CsCu2F3 (Immm, no. 71) by r²SCAN (remark: without LO-TO splitting) → highest-frequency Γ mode without LO–TO splitting 486 1/cm